1. KLiZnS2 (I-4m2): r²SCAN, averaged at 300 K mean hole mass 1.49 mₑ
2. O$_4$S$_2$Zn$_2$ (I$\bar{4}$2d, No. 122): r²SCAN, averaged at 300 K mean hole mass 4.64 mₑ
3. GeHgSe$_4$Zn (I$\bar{4}$, No. 82): r²SCAN+rVV10, averaged at 300 K mean hole mass 0.61 mₑ
4. Br$_2$NNb (Imm2, No. 44): r²SCAN+rVV10, averaged at 300 K mean hole mass 0.50 mₑ